{"compound": "BaRu2O5", "space_group": "P-1", "method": "r²SCAN", "density [g/cm^3]": 6.54, "energy relative to competing phases [meV atom⁻¹]": 34, "cohesive energy [eV per atom]": 5.30}
{"compound": "a-Hf-Al-O (cation ratio Hf:Al = 89:11)", "method": "r²SCAN+rVV10", "remark": "a learned potential made the glass", "density [g/cm^3]": 8.89}
{"compound": "InGaP2", "space_group": "Pmc21", "method": "r²SCAN", "density [g/cm^3]": 4.472, "mean nearest-neighbor separation [Å]": 2.410, "lattice parameter along the a axis [Å]": 3.991, "lattice parameter b [Å]": 6.956, "unit cell dimension c [Å]": 6.594, "average distance from the P site to its 4 nearest neighbors [Å]": 2.461}
{"compound": "Ba2Pt3AuIn4", "space_group": "P-4m2", "method": "r²SCAN", "density [g/cm^3]": 10.1}
{"compound": "C40 TiSi2", "space_group": "P6222", "method": "r²SCAN", "density [g/cm^3]": 4.12, "energy relative to competing phases [meV atom⁻¹]": 38, "cohesive energy [eV per atom]": 5.18, "DOS at the Fermi level [per eV per atom]": 0.39, "measured": "TiSi2 (orthorhombic, Fddd): density = 4150 kg/m³"}
{"compound": "LaAuO", "space_group": "R-3m", "method": "optB86b-vdW", "density [g/cm^3]": 9.29}
{"compound": "Ti5SnTe3", "space_group": "Cm", "method": "PBEsol", "density [g/cm^3]": 6.63, "energy relative to competing phases [meV atom⁻¹]": 85, "DOS at the Fermi level [per eV per atom]": 0.93}
{"compound": "a-Te-Si-Se (32 at.% Si and 5 at.% Se, balance Te)", "method": "r²SCAN+rVV10", "remark": "a learned potential made the glass", "density [g/cm^3]": 4.33}
{"compound": "In2ONF", "space_group": "Ibca", "method": "r²SCAN+rVV10", "density [g/cm^3]": 6.74, "energy relative to competing phases [meV atom⁻¹]": 63, "cohesive energy [eV per atom]": 4.18}
{"compound": "a-Hf-Ti-O (cation ratio Hf:Ti = 50:50)", "method": "r²SCAN+rVV10", "remark": "a learned potential made the glass", "density [g/cm^3]": 6.820, "E-modulus [GPa]": 126.755, "average cation coordination number": 6.093, "average bond length [Å]": 2.031, "energy of formation [eV per atom]": -3.513}
{"compound": "tetragonal SnRh3Sc4", "space_group": "P4/mmm", "method": "r²SCAN", "density [g/cm^3]": 6.94, "energy relative to competing phases [meV atom⁻¹]": 47, "cohesive energy [eV per atom]": 5.40, "DOS at the Fermi level [per eV per atom]": 0.32}
{"compound": "rhombohedral W2VC2", "space_group": "R-3m", "method": "r²SCAN", "density [g/cm^3]": 13.32, "energy relative to competing phases [meV atom⁻¹]": 121, "cohesive energy [eV per atom]": 7.37, "DOS at the Fermi level [per eV per atom]": 0.46}
{"compound": "amorphous indium tin germanium zirconium oxide (In0.42Sn0.27Ge0.18Zr0.13O1.79)", "method": "r²SCAN+rVV10", "remark": "a learned potential made the glass", "density [g/cm^3]": 6.16}
{"compound": "tetragonal GaAgSi5", "space_group": "P4/mmm", "method": "r²SCAN", "density [g/cm^3]": 4.495, "mean nearest-neighbor separation [Å]": 2.559, "lattice parameter along the a axis [Å]": 3.569, "unit cell dimension c [Å]": 9.223, "mean first-shell distance at the Si site [Å]": 2.812}
{"compound": "CaSr2RhO5", "space_group": "Immm", "method": "r²SCAN", "density [g/cm^3]": 5.153, "mean nearest-neighbor separation [Å]": 2.175, "lattice parameter along the a axis [Å]": 3.716, "lattice parameter b [Å]": 5.845, "unit cell dimension c [Å]": 11.82, "average distance from the Ca site to its 10 nearest neighbors [Å]": 2.800}
{"compound": "tetragonal VTeI", "space_group": "I-4m2", "method": "r²SCAN", "density [g/cm^3]": 5.66, "energy relative to competing phases [meV atom⁻¹]": 84, "cohesive energy [eV per atom]": 3.35}
{"compound": "La2RuRh3Si2P2", "space_group": "C2", "method": "r²SCAN", "density [g/cm^3]": 7.832, "mean nearest-neighbor separation [Å]": 2.536, "lattice parameter along the a axis [Å]": 5.796, "lattice parameter b [Å]": 10.17, "unit cell dimension c [Å]": 5.798, "conventional unit cell angle β [degrees]": 90.05}
{"compound": "orthorhombic CuMo2Nb3", "space_group": "Cmmm", "method": "r²SCAN", "density [g/cm^3]": 9.084, "mean nearest-neighbor separation [Å]": 2.749, "lattice parameter along the a axis [Å]": 4.569, "lattice parameter b [Å]": 13.65, "unit cell dimension c [Å]": 6.262, "average distance from the Cu site to its 8 nearest neighbors [Å]": 2.773}
{"compound": "Hf3B4", "space_group": "Immm", "method": "r²SCAN", "density [g/cm^3]": 11.84, "mean nearest-neighbor separation [Å]": 2.125, "lattice parameter along the a axis [Å]": 3.181, "lattice parameter b [Å]": 3.492, "unit cell dimension c [Å]": 14.62, "mean first-shell distance at the Hf site [Å]": 2.536}
{"compound": "monoclinic SnTiSi", "space_group": "P21/m", "method": "r²SCAN", "density [g/cm^3]": 5.62, "energy relative to competing phases [meV atom⁻¹]": 80, "cohesive energy [eV per atom]": 4.66, "DOS at the Fermi level [per eV per atom]": 0.38}
{"compound": "orthorhombic CsN3O4", "space_group": "Pca21", "method": "r²SCAN", "density [g/cm^3]": 3.02, "energy relative to competing phases [meV atom⁻¹]": 248, "cohesive energy [eV per atom]": 3.76, "measured": "CsN3O4 (phase not stated): density = 3.05 g/cm³"}
{"compound": "LaCu2HgSi", "space_group": "I4mm", "method": "r²SCAN", "density [g/cm^3]": 8.568, "mean nearest-neighbor separation [Å]": 2.582, "lattice parameter along the a axis [Å]": 4.309, "unit cell dimension c [Å]": 10.33, "average distance from the Cu site to its 4 nearest neighbors [Å]": 2.505}
{"compound": "monoclinic WRuO5", "space_group": "P21", "method": "r²SCAN+rVV10", "density [g/cm^3]": 7.75, "energy relative to competing phases [meV atom⁻¹]": 55, "cohesive energy [eV per atom]": 6.00, "DOS at the Fermi level [per eV per atom]": 0.19}
{"compound": "rhombohedral Al3NiHf2", "space_group": "R-3m", "method": "r²SCAN", "density [g/cm^3]": 8.53, "energy relative to competing phases [meV atom⁻¹]": 11, "cohesive energy [eV per atom]": 5.28, "DOS at the Fermi level [per eV per atom]": 0.32}
{"compound": "In2AlN2", "space_group": "P21", "method": "r²SCAN", "density [g/cm^3]": 6.08, "energy relative to competing phases [meV atom⁻¹]": 56, "cohesive energy [eV per atom]": 4.23, "DOS at the Fermi level [per eV per atom]": 0.10}
{"compound": "Hf4As8O27", "space_group": "P1", "method": "r²SCAN", "density [g/cm^3]": 4.14, "energy relative to competing phases [meV atom⁻¹]": 45, "cohesive energy [eV per atom]": 5.26}
{"compound": "Li2ZnF4", "space_group": "Fd-3m", "method": "r²SCAN", "density [g/cm^3]": 3.65, "energy relative to competing phases [meV atom⁻¹]": 24, "cohesive energy [eV per atom]": 4.06}
{"compound": "rhombohedral Sr6CaSnB6O18", "space_group": "R-3", "method": "r²SCAN", "density [g/cm^3]": 4.28, "energy relative to competing phases [meV atom⁻¹]": -5, "cohesive energy [eV per atom]": 6.23}
{"compound": "Y3Mg4In7Sn4N18", "space_group": "P3", "method": "r²SCAN", "density [g/cm^3]": 5.87, "energy relative to competing phases [meV atom⁻¹]": 60, "cohesive energy [eV per atom]": 4.28}
{"compound": "orthorhombic SnPd2Ba", "space_group": "Pnma", "method": "r²SCAN", "density [g/cm^3]": 8.00, "energy relative to competing phases [meV atom⁻¹]": 27, "cohesive energy [eV per atom]": 4.10, "DOS at the Fermi level [per eV per atom]": 0.46}
{"compound": "VOF", "space_group": "Ama2", "method": "r²SCAN+U", "density [g/cm^3]": 4.33, "measured": "VOF (rutile, P42/mnm): density = 4.46 g/cm³ (directly observed density)"}
{"compound": "orthorhombic PdBa", "space_group": "Cmcm", "method": "r²SCAN", "density [g/cm^3]": 6.61, "cohesive energy [eV per atom]": 3.65, "DOS at the Fermi level [per eV per atom]": 0.14}